Calculated properties

formula & space group & theory & ΔE$_{f}$ [eV per atom] \\
\hline
CaAu$_{3}$B & P4mm, No. 99 & AM05 & -0.3 \\